Calculated properties

Calculations on tetragonal W4Cr5 in I4/mmm with DFT-r2SCAN yield a unit cell volume (18 atoms) of 254.0 Å³.

Calculations on PdPt3Al8 in Pm-3m with SevenNet-l3i5 (machine-learned potential) yield a unit cell volume (12 atoms) of 210.1 Å³.